Q: What does HSE06 + spin-orbit coupling give for hole carriers in BaVO$_{2}$(AsO$_{4}$) (space group P2$_{1}$/c)?
A: The Seebeck coefficient at 900 K and a carrier concentration of 1e+18 cm⁻³ is 779 uV/K, the Seebeck coefficient at 900 K and a carrier concentration of 1e+19 cm⁻³ is 581 uV/K, the Seebeck coefficient at 900 K and a carrier concentration of 1e+20 cm⁻³ is 382 uV/K and the Seebeck coefficient at 900 K and a carrier concentration of 1e+21 cm⁻³ is 183 uV/K.

Task: estimate the r²SCAN + spin-orbit coupling result for negative charge carriers (e⁻) in barium tin oxide (Ba$_{4}$Sn$_{3}$O$_{10}$) (space group I4/mmm).
Answer: Seebeck coefficient at 900 K and a carrier concentration of 1e+18 cm⁻³ -509 uV/K, Seebeck coefficient at 900 K and a carrier concentration of 1e+19 cm⁻³ -312 uV/K and Seebeck coefficient at 900 K and a carrier concentration of 1e+20 cm⁻³ -129 uV/K

Task: estimate the HSE06 + spin-orbit coupling result for negative charge carriers (e⁻) in sodium tin phosphide (NaSnP) (space group P6$_{3}$mc).
Answer: Seebeck coefficient at 900 K and a carrier concentration of 1e+18 cm⁻³ -581 uV/K, Seebeck coefficient at 900 K and a carrier concentration of 1e+19 cm⁻³ -441 uV/K, Seebeck coefficient at 900 K and a carrier concentration of 1e+20 cm⁻³ -249 uV/K and Seebeck coefficient at 900 K and a carrier concentration of 1e+21 cm⁻³ -89 uV/K

Task: estimate the HSE06 + spin-orbit coupling result for electrons in ZrTiO4 (space group P1) (remark: The electrons are so heavy that they may hop rather than move in bands, which the calculation assumes).
Answer: Seebeck coefficient at 900 K and a carrier concentration of 1e+18 cm⁻³ -802 uV/K, Seebeck coefficient at 900 K and a carrier concentration of 1e+19 cm⁻³ -604 uV/K, Seebeck coefficient at 900 K and a carrier concentration of 1e+20 cm⁻³ -405 uV/K and Seebeck coefficient at 900 K and a carrier concentration of 1e+21 cm⁻³ -207 uV/K

Task: estimate the r²SCAN + spin-orbit coupling result for hole carriers in strontium tantalum oxide (SrTa$_{4}$O$_{11}$) (space group P6$_{3}$22).
Answer: Seebeck coefficient at 900 K and a carrier concentration of 1e+18 cm⁻³ 811 uV/K, Seebeck coefficient at 900 K and a carrier concentration of 1e+19 cm⁻³ 613 uV/K, Seebeck coefficient at 900 K and a carrier concentration of 1e+20 cm⁻³ 416 uV/K and Seebeck coefficient at 900 K and a carrier concentration of 1e+21 cm⁻³ 226 uV/K

Task: estimate the hybrid DFT (HSE06) result for conduction-band electrons in Li3PrSb2 (space group P-3m1).
Answer: Seebeck coefficient at 900 K and a carrier concentration of 1e+18 cm⁻³ -14 uV/K, Seebeck coefficient at 900 K and a carrier concentration of 1e+19 cm⁻³ -43 uV/K, Seebeck coefficient at 900 K and a carrier concentration of 1e+20 cm⁻³ -174 uV/K and Seebeck coefficient at 900 K and a carrier concentration of 1e+21 cm⁻³ -98 uV/K

Q: What does r²SCAN + spin-orbit coupling give for holes in Zr3Sn2S8 (space group C2/m) (remark: The undoped crystal's own electrons and holes change the coefficient by 10 μV/K or more up to 10¹⁸ per cm³ at 600 K and up to 10¹⁹ at 900 K, and the second set's often at heavier doping and lower temperature too. Those values hang on the gap, and on giving electrons and holes the same relaxation time. r2SCAN usually makes a gap too narrow. HSE06 gives these bands a gap of 1.03 eV)?
A: The Seebeck coefficient at 900 K and a carrier concentration of 1e+18 cm⁻³ is 179 uV/K, the Seebeck coefficient at 900 K and a carrier concentration of 1e+19 cm⁻³ is 408 uV/K, the Seebeck coefficient at 900 K and a carrier concentration of 1e+20 cm⁻³ is 266 uV/K and the Seebeck coefficient at 900 K and a carrier concentration of 1e+21 cm⁻³ is 104 uV/K.

Q: What does r²SCAN + spin-orbit coupling give for hole carriers in rubidium yttrium copper sulfide (RbY$_{2}$CuS$_{4}$) (space group Cmcm) (remark: The undoped crystal's own electrons and holes change the coefficient by 10 μV/K or more up to 10¹⁸ per cm³ at 900 K, and the second set's often at heavier doping and lower temperature too. Those values hang on the gap, and on giving electrons and holes the same relaxation time. r2SCAN usually makes a gap too narrow)?
A: The Seebeck coefficient at 900 K and a carrier concentration of 1e+18 cm⁻³ is 698 uV/K, the Seebeck coefficient at 900 K and a carrier concentration of 1e+19 cm⁻³ is 566 uV/K, the Seebeck coefficient at 900 K and a carrier concentration of 1e+20 cm⁻³ is 371 uV/K and the Seebeck coefficient at 900 K and a carrier concentration of 1e+21 cm⁻³ is 192 uV/K.

Task: estimate the HSE06 + spin-orbit coupling result for holes in Ca4P2Se (space group Fd-3m).
Answer: Seebeck coefficient at 900 K and a carrier concentration of 1e+18 cm⁻³ 864 uV/K, Seebeck coefficient at 900 K and a carrier concentration of 1e+19 cm⁻³ 666 uV/K, Seebeck coefficient at 900 K and a carrier concentration of 1e+20 cm⁻³ 467 uV/K and Seebeck coefficient at 900 K and a carrier concentration of 1e+21 cm⁻³ 266 uV/K

Task: estimate the r²SCAN + spin-orbit coupling result for electrons in LiNdGe (space group P-62m) (remark: The undoped crystal's own electrons and holes change the coefficient by 10 μV/K or more up to 10¹⁹ per cm³ at 300 K, up to 10²⁰ at 600 K and up to 10²⁰ at 900 K, and the second set's often at heavier doping and lower temperature too. Those values hang on the overlap, and on giving electrons and holes the same relaxation time. r2SCAN can close a real gap. In the DFT code and without spin-orbit coupling, HSE06 gives these bands no gap).
Answer: Seebeck coefficient at 900 K and a carrier concentration of 1e+18 cm⁻³ -31 uV/K, Seebeck coefficient at 900 K and a carrier concentration of 1e+19 cm⁻³ -34 uV/K, Seebeck coefficient at 900 K and a carrier concentration of 1e+20 cm⁻³ -60 uV/K and Seebeck coefficient at 900 K and a carrier concentration of 1e+21 cm⁻³ -40 uV/K

Q: What does HSE06 + spin-orbit coupling give for hole carriers in zinkosite (zinc sulfate)?
A: The Seebeck coefficient at 900 K and a carrier concentration of 1e+18 cm⁻³ is 806 uV/K, the Seebeck coefficient at 900 K and a carrier concentration of 1e+19 cm⁻³ is 608 uV/K, the Seebeck coefficient at 900 K and a carrier concentration of 1e+20 cm⁻³ is 409 uV/K and the Seebeck coefficient at 900 K and a carrier concentration of 1e+21 cm⁻³ is 213 uV/K.

Task: estimate the r²SCAN + spin-orbit coupling result for negative charge carriers (e⁻) in chalcopyrite lithium indium telluride (space group I$\bar{4}$2d).
Answer: Seebeck coefficient at 900 K and a carrier concentration of 1e+18 cm⁻³ -662 uV/K, Seebeck coefficient at 900 K and a carrier concentration of 1e+19 cm⁻³ -466 uV/K, Seebeck coefficient at 900 K and a carrier concentration of 1e+20 cm⁻³ -286 uV/K and Seebeck coefficient at 900 K and a carrier concentration of 1e+21 cm⁻³ -142 uV/K

Q: What does HSE06 + spin-orbit coupling give for hole carriers in ordered CuIn$_{0.5}$Al$_{0.5}$SeS (space group P1)?
A: The Seebeck coefficient at 900 K and a carrier concentration of 1e+18 cm⁻³ is 747 uV/K, the Seebeck coefficient at 900 K and a carrier concentration of 1e+19 cm⁻³ is 549 uV/K, the Seebeck coefficient at 900 K and a carrier concentration of 1e+20 cm⁻³ is 354 uV/K and the Seebeck coefficient at 900 K and a carrier concentration of 1e+21 cm⁻³ is 177 uV/K.

Q: What does HSE06 + spin-orbit coupling give for electrons in Y2Zr2O7 (space group Fd-3m)?
A: The Seebeck coefficient at 900 K and a carrier concentration of 1e+18 cm⁻³ is -600 uV/K, the Seebeck coefficient at 900 K and a carrier concentration of 1e+19 cm⁻³ is -403 uV/K, the Seebeck coefficient at 900 K and a carrier concentration of 1e+20 cm⁻³ is -214 uV/K and the Seebeck coefficient at 900 K and a carrier concentration of 1e+21 cm⁻³ is -68 uV/K.

Q: What does HSE06 + spin-orbit coupling give for hole carriers in C$_{2}$H$_{6}$Ag$_{2}$N$_{12}$ (space group C2/c)?
A: The Seebeck coefficient at 900 K and a carrier concentration of 1e+18 cm⁻³ is 692 uV/K, the Seebeck coefficient at 900 K and a carrier concentration of 1e+19 cm⁻³ is 494 uV/K, the Seebeck coefficient at 900 K and a carrier concentration of 1e+20 cm⁻³ is 298 uV/K and the Seebeck coefficient at 900 K and a carrier concentration of 1e+21 cm⁻³ is 126 uV/K.

Q: What does r²SCAN + spin-orbit coupling give for negative charge carriers (e⁻) in C$_{6}$H$_{6}$AgBF$_{4}$N$_{4}$ (space group Pc)?
A: The Seebeck coefficient at 900 K and a carrier concentration of 1e+18 cm⁻³ is -762 uV/K, the Seebeck coefficient at 900 K and a carrier concentration of 1e+19 cm⁻³ is -564 uV/K, the Seebeck coefficient at 900 K and a carrier concentration of 1e+20 cm⁻³ is -365 uV/K and the Seebeck coefficient at 900 K and a carrier concentration of 1e+21 cm⁻³ is -164 uV/K.

Task: estimate the HSE06 + spin-orbit coupling result for hole carriers in digallium pentatelluride (space group I4/m).
Answer: Seebeck coefficient at 900 K and a carrier concentration of 1e+18 cm⁻³ 715 uV/K, Seebeck coefficient at 900 K and a carrier concentration of 1e+19 cm⁻³ 518 uV/K, Seebeck coefficient at 900 K and a carrier concentration of 1e+20 cm⁻³ 320 uV/K and Seebeck coefficient at 900 K and a carrier concentration of 1e+21 cm⁻³ 124 uV/K

Task: estimate the HSE06 + spin-orbit coupling result for holes in SrBr2 (space group Pnma).
Answer: Seebeck coefficient at 900 K and a carrier concentration of 1e+18 cm⁻³ 784 uV/K, Seebeck coefficient at 900 K and a carrier concentration of 1e+19 cm⁻³ 586 uV/K, Seebeck coefficient at 900 K and a carrier concentration of 1e+20 cm⁻³ 388 uV/K and Seebeck coefficient at 900 K and a carrier concentration of 1e+21 cm⁻³ 194 uV/K

Task: estimate the r²SCAN + spin-orbit coupling result for negative charge carriers (e⁻) in eulytine-type bismuth germanate.
Answer: Seebeck coefficient at 900 K and a carrier concentration of 1e+18 cm⁻³ -760 uV/K, Seebeck coefficient at 900 K and a carrier concentration of 1e+19 cm⁻³ -562 uV/K, Seebeck coefficient at 900 K and a carrier concentration of 1e+20 cm⁻³ -363 uV/K and Seebeck coefficient at 900 K and a carrier concentration of 1e+21 cm⁻³ -165 uV/K

Q: What does r²SCAN + spin-orbit coupling give for negative charge carriers (e⁻) in zinc-blende gallium antimonide (space group F$\bar{4}$3m) (remark: The undoped crystal's own electrons and holes change the coefficient by 10 μV/K or more up to 10¹⁸ per cm³ at 600 K and up to 10¹⁹ at 900 K, and the second set's often at heavier doping and lower temperature too. Those values hang on the gap, and on giving electrons and holes the same relaxation time. r2SCAN usually makes a gap too narrow. HSE06 gives these bands a gap of 0.66 eV)?
A: The Seebeck coefficient at 900 K and a carrier concentration of 1e+18 cm⁻³ is -255 uV/K, the Seebeck coefficient at 900 K and a carrier concentration of 1e+19 cm⁻³ is -328 uV/K and the Seebeck coefficient at 900 K and a carrier concentration of 1e+20 cm⁻³ is -192 uV/K.

Q: What does HSE06 + spin-orbit coupling give for negative charge carriers (e⁻) in Sr-Bi compound Sr$_{2}$Bi (space group I4/mmm)?
A: The Seebeck coefficient at 900 K and a carrier concentration of 1e+18 cm⁻³ is -26 uV/K, the Seebeck coefficient at 900 K and a carrier concentration of 1e+19 cm⁻³ is -28 uV/K, the Seebeck coefficient at 900 K and a carrier concentration of 1e+20 cm⁻³ is -39 uV/K and the Seebeck coefficient at 900 K and a carrier concentration of 1e+21 cm⁻³ is -72 uV/K.

Q: What does r²SCAN + spin-orbit coupling give for hole carriers in RbC$_{4}$N$_{5}$ (space group P2$_{1}$/c) (remark: The holes are so heavy that they may hop rather than move in bands, which the calculation assumes)?
A: The Seebeck coefficient at 900 K and a carrier concentration of 1e+18 cm⁻³ is 807 uV/K, the Seebeck coefficient at 900 K and a carrier concentration of 1e+19 cm⁻³ is 608 uV/K, the Seebeck coefficient at 900 K and a carrier concentration of 1e+20 cm⁻³ is 410 uV/K and the Seebeck coefficient at 900 K and a carrier concentration of 1e+21 cm⁻³ is 209 uV/K.

Task: estimate the HSE06 + spin-orbit coupling result for negative charge carriers (e⁻) in rubidium copper carbide (RbCuC$_{2}$) (space group P4$_{2}$/mmc).
Answer: Seebeck coefficient at 900 K and a carrier concentration of 1e+18 cm⁻³ -630 uV/K, Seebeck coefficient at 900 K and a carrier concentration of 1e+19 cm⁻³ -435 uV/K, Seebeck coefficient at 900 K and a carrier concentration of 1e+20 cm⁻³ -258 uV/K and Seebeck coefficient at 900 K and a carrier concentration of 1e+21 cm⁻³ -112 uV/K

Task: estimate the r²SCAN + spin-orbit coupling result for negative charge carriers (e⁻) in perovskite zinc metagermanate (space group Pnma).
Answer: Seebeck coefficient at 900 K and a carrier concentration of 1e+18 cm⁻³ -463 uV/K, Seebeck coefficient at 900 K and a carrier concentration of 1e+19 cm⁻³ -269 uV/K and Seebeck coefficient at 900 K and a carrier concentration of 1e+20 cm⁻³ -105 uV/K